Computed values

monoclinic ZrTiTe4 (P2/m, no. 10) was studied in HSE06, where its computed band gap with spin-orbit coupling equals 0.00 eV.